When C3 Si1 Ta1 Ti1 [Imm2] is calculated with DFT (PBE), the unit cell volume (12 atoms) is 152.2 Å³.

We ran HSE06 hybrid DFT on TiNbMo5 [Fmm2] and found that its cell volume V (Z = 4) is 441.3 Å³ and its volume per atom is 15.76 Å³.

When K2ClF [P4/mmm] is calculated with DFT (PBE), the volume of the unit cell (Z = 1) is 109.1 Å³ and the volume per atom is 27.28 Å³.

We ran r2SCAN meta-GGA on Li1 Nb2 O12 Sr4 Ta1 [I4/mmm] and found that its unit cell volume is 521.5 Å³ and its number of formula units Z is 2.

We ran DFT-LDA on molybdenum bismuth bromide (MoBiBr) [P-6m2] and found that its conventional cell volume is 135.9 Å³ and its number of atoms in the cell is 6.

When hafnium nickel phosphide (HfNi2P2) [P-3m1] is calculated with r2SCAN meta-GGA, the cell volume (Z = 1) is 70.44 Å³.

We ran r2SCAN meta-GGA on Nb4Si4BiSb3 [I4mm] and found that its conventional cell volume (Z = 2) is 446.0 Å³.

When iron copper germanide (Fe2CuGe2) [Pmma] is calculated with r2SCAN meta-GGA, the conventional cell volume (10 atoms) is 135.1 Å³ and the volume per atom is 13.51 Å³.

We ran SOGGA11 on Ti4Pd4Cu4Ga2AlIn [I-42m] and found that its cell volume V is 492.5 Å³ and its number of formula units Z is 2.

When niobium oxide (Nb7O17) [P-4m2] is calculated with r2SCAN meta-GGA, the unit cell volume is 329.8 Å³ and the number of atoms in the cell is 24.

We ran DFT (PBEsol) on ytterbium iron germanide (YbFeGe) [C2/m] and found that its cell volume V (Z = 4) is 205.8 Å³.

When VSeBr [P21/m] is calculated with HSE06+D3(BJ), the volume of the conventional unit cell is 129.7 Å³ and the number of atoms in the cell is 6.

When silver zinc indium sulfide (AgZn2InS4) [I-42m] is calculated with r2SCAN meta-GGA, the cell volume (Z = 2) is 350.9 Å³.

We ran MACE-MPA-0 (machine-learned potential) on the Ta-Nb-Ru compound Ta2Nb2Ru [C2/m] and found that its conventional cell volume is 171.8 Å³ and its number of formula units Z is 2.

When NiMn [Amm2] is calculated with DFT (PBEsol), the unit cell volume (4 atoms) is 42.93 Å³.

When the Ir-Al compound IrAl3 [P63/mmc] is calculated with r2SCAN meta-GGA, the unit cell volume (8 atoms) is 122.3 Å³.

When yttrium titanium aluminum oxide (Y2TiAlO6) [Fm-3m] is calculated with PET-OMat-S (machine-learned potential), the cell volume is 440.4 Å³ and the number of atoms in the cell is 40.

When the Ba-Mg-In compound Ba4MgIn [P4/mmm] is calculated with HISS, the unit cell volume (Z = 1) is 298.7 Å³.

When As1 Ge1 K1 O1 [R3m] is calculated with DFT (PBEsol), the volume of the unit cell (hexagonal axes, Z = 3) is 385.9 Å³.

When gallium scandium nitride (GaSc3N4) [Imm2] is calculated with PET-MAD-S 1.6 (machine-learned potential), the cell volume is 204.7 Å³, the number of formula units Z is 2 and the volume per atom is 12.79 Å³.

When Ga4 S1 Se3 [P3m1] is calculated with r2SCAN+D3(BJ), the cell volume V is 379.1 Å³ and the number of formula units Z is 2.

When manganese nitride (Mn2N) [Pnnm] is calculated with MS0, the volume of the conventional unit cell (6 atoms) is 59.07 Å³ and the volume per atom is 9.845 Å³.

When Al2 As1 In2 N1 P2 [Pm] is calculated with MACE-MPA-0 (machine-learned potential), the cell volume V is 167.8 Å³, the number of atoms in the cell is 8 and the volume per atom is 20.98 Å³.

We ran AM05+U on Mg2ZnO3 [P-3m1] and found that its unit cell volume is 55.75 Å³ and its number of formula units Z is 1.

When wurtzite CdTe [P63mc] is calculated with DFT (PBE), the conventional cell volume (Z = 2) is 145.7 Å³.

We ran optB88-vdW on iridium germanide (IrGe) [Pnma] and found that its cell volume (8 atoms) is 129.2 Å³ and its volume per atom is 16.15 Å³.

When scandium tantalum carbide (Sc3TaC3) [R3m] is calculated with r2SCAN+rVV10, the volume of the conventional unit cell (hexagonal axes) is 296.9 Å³, the number of atoms in the cell is 21 and the volume per atom is 14.14 Å³.

We ran r2SCAN meta-GGA on NiAs-type BaO [P63/mmc] and found that its conventional cell volume is 82.08 Å³ and its number of atoms in the cell is 4.

We ran DFT (PBE) on the Li-Pd-In compound LiPdIn2 [Fm-3m] and found that its cell volume V (16 atoms) is 292.1 Å³ and its volume per atom is 18.26 Å³.

We ran GFN1-xTB (tight binding) on tin silicide (SnSi5) [I-4m2] and found that its cell volume V (Z = 2) is 280.7 Å³.

When Li8 O3 Te1 [Pm-3m] is calculated with DFT (PBEsol), the volume of the unit cell is 137.3 Å³, the number of atoms in the cell is 12 and the volume per atom is 11.44 Å³.

We ran r2SCAN meta-GGA on zirconium gold boride (Zr5Au3B) [P63/mcm] and found that its volume of the conventional unit cell is 339.3 Å³ and its number of atoms in the cell is 18.